First-principles data

When K$_2$Sr$_6$CrTi$_4$Os$_3$O$_{24}$ (space group R$\bar{3}$m) is calculated with r2SCAN+U, the E$_{form}$ is -2.73 eV atom⁻¹.
We ran r²SCAN on AgGa$_3$Cr$_8$Se$_{16}$ (space group P$\bar{4}$m2) and found that its E$_{form}$ is -0.77 eV atom⁻¹.